[GAM] Tl2MnBr6 (Fm-3m) (remark: another spin order may be lower): magnetic moment per formula unit = 3.08 μB
[r²SCAN] Sn₆Mn (Cmcm, orthorhombic) (remark: another spin order may be lower): magnetic moment per formula unit = 3.41 μB
[r²SCAN] cesium hexafluoroaurate(V) (R-3, rhombohedral): magnetic moment per formula unit = 0.00 μB
[r²SCAN] Cr₄MoW₅ (P4/mmm, tetragonal): magnetic moment per formula unit = 0.33 μB